Computed values

Boltzmann equation in PBEsol predicts that Ba5Al6O14 (Cmc2_1) (temperature: 300) has an average phonon thermal conductivity at 300 K from Boltzmann transport with the PBEsol functional of 2.51 W m-1 K-1, a PBEsol Boltzmann-transport lattice thermal conductivity κ_l along the lowest-κ direction at 300 K of 2.12 W m-1 K-1, a ratio of highest to lowest directional lattice thermal conductivity at 300 K from the Boltzmann transport equation with PBEsol of 1.36, a mean frequency-normalised phonon broadening at 300 K from Boltzmann transport with the PBEsol functional of 1.95 % and a fraction of lattice thermal conductivity due to wave-like tunneling at 300 K from the Boltzmann transport equation with PBEsol of 21.16 %.